{"formula": "ordered ZnTe0.25Se0.75", "sg": "P-43m", "case": "Li dopant on a Zn site, Δμ at the growth limit of lowest defect ΔHf", "xc": "r2SCAN+rVV10 with HSE06 band edges", "remark": "further charges may be stable", "defect formation energy at mid-gap [eV]": 0.19}
{"formula": "ε-dititanium nitride", "xc": "PBEsol+DMFT at 600 K", "proportion of states on the magnetic ions at the poorer edge of the DMFT band gap, defined as 0 if the gap is absent or set by a broad band [%]": 0.00}
{"formula": "RbCePdTe3", "sg": "P21/m", "xc": "r2SCAN+rVV10", "net spin moment [μ_B/atom]": 0.00}
{"formula": "PdCuSb2", "sg": "P-3m1", "xc": "r²SCAN", "magnitude of e²qQ/h at the Cu site [MHz]": 19.8, "highest zero-field quadrupole resonance frequency of the Cu nuclei [MHz]": 9.89, "electric field gradient Vzz at Sb [×10²¹ V/m²]": 5.60, "antimony electric field gradient (EFG) asymmetry parameter": 0.00, "magnitude of e²qQ/h at the Sb site [MHz]": 73.5, "highest zero-field quadrupole resonance frequency of the Sb nuclei [MHz]": 22.1}
{"formula": "CoNiPd", "sg": "C2/m", "xc": "r²SCAN", "magnitude of e²qQ/h at the Ni site [MHz]": 6.41, "highest zero-field quadrupole resonance frequency of the Ni nuclei [MHz]": 3.42, "electric field gradient Vzz at Pd [×10²¹ V/m²]": -1.93, "palladium electric field gradient (EFG) asymmetry parameter": 0.96, "magnitude of e²qQ/h at the Pd site [MHz]": 30.9, "highest zero-field quadrupole resonance frequency of the Pd nuclei [MHz]": 8.22}
{"formula": "InPaSe3", "sg": "Cmcm", "xc": "r2SCAN+rVV10", "electron effective mass parallel to the layers [m₀]": 12, "electron density-of-states effective mass [m₀]": 20, "conduction-band effective DOS at 300 K [cm^-3]": 2.2e+21, "gap to the next-higher conduction band [eV]": 0.00, "hole effective mass [m₀]": 1.4, "hole effective mass parallel to the layers [m₀]": 1.3}
{"formula": "Cu2PdSi", "sg": "I-4m2", "xc": "r²SCAN", "formation energy per atom [eV per atom]": -0.21}
{"formula": "CaSc2Ga4", "sg": "Immm", "xc": "r²SCAN", "formation energy per atom [eV per atom]": -0.60}
{"formula": "lithium bisulfide (LiSH)", "sg": "Ama2", "xc": "r²SCAN", "energy offset between the first and second valence bands [eV]": 0.53}
{"formula": "Pd2CuGe4", "sg": "R-3m", "xc": "r²SCAN", "density of electronic states at εF [per eV per atom]": 0.34}
{"formula": "C16H8Br2F4N2", "sg": "P-1", "xc": "r2SCAN+rVV10 shifted to the HSE06 gap", "589 nm refractive index along an indicatrix axis inclined at 12° to a": 1.51, "n(589 nm) at 34° from c": 1.98, "real part of the refractive index at 589 nm with the electric field 60° off the b axis": 2.06}
{"formula": "BaLa8Co4", "sg": "I4/m", "xc": "r²SCAN", "barium 5d density of states at the Fermi energy per eV per barium atom": 1.15, "lanthanum 5d density of states at the Fermi energy per eV per lanthanum atom": 0.70, "lanthanum 4f density of states at the Fermi energy per eV per lanthanum atom": 0.067, "cobalt 3d density of states at the Fermi energy per eV per cobalt atom": 0.22}